## monoclinic Na2AcOsO6 [P2_1/c]
DFT (r2SCAN) results
formation energy: -1.97 eV/atom

## cubic Pu3SnH [Pm-3m]
DFT (r2SCAN) results
formation energy: -0.63 eV/atom

## TlBaFe2Cl8 [C2/m]
r²SCAN+U+rVV10 results
formation energy: -1.49 eV/atom

## triclinic GdPaZr6O16 [P1]
DFT (r2SCAN) results
formation energy: -3.75 eV/atom